At the hybrid DFT (HSE06) level, the O 1s core level of Sr4Nb2O9 [P63/m] shows an electron binding energy with the valence band edge E$_{v}$ taken as zero of 526.26 eV.

At the hybrid DFT (HSE06) level, the O 1s core level of Ni3V2O8 [Cmce] shows an electron binding energy with the valence band edge E$_{v}$ taken as zero of 527.10 eV.

At the DFT (r2SCAN) level, the cadmium 3d core state in sphalerite-type cadmium selenide (reference: cadmium, in space group 194) shows an electron binding energy with the valence band edge E$_{v}$ taken as zero of 404.23 eV, a binding energy shift ΔE$_{B}$ of -0.97 eV, an initial-state core-level shift of -1.97 eV and a final-state part of the XPS binding energy shift of 1.00 eV.

At the DFT (r2SCAN) level, the Te 3d core level of rhombohedral Bi2Te3 [R-3m] (reference: NiTe2, in space group 164) shows an electron binding energy with the valence band edge E$_{v}$ taken as zero of 572.05 eV, a binding energy shift ΔE$_{B}$ of -0.57 eV, an initial-state core-level shift of -0.92 eV and a final-state part of the XPS binding energy shift of 0.35 eV.